LiCePu2S4 (space group P2/m)
functional: DFT (r2SCAN)
average Bader charge of Li: 0.92 e
average Bader charge of Ce: 1.70 e
average Bader charge of Pu: 1.56 e
average Bader charge of S: -1.43 e

Fr2PtSb (space group Amm2)
functional: r2SCAN+rVV10
average Bader charge of Fr: 0.70 e
average Bader charge of Pt: -0.92 e
average Bader charge of Sb: -0.47 e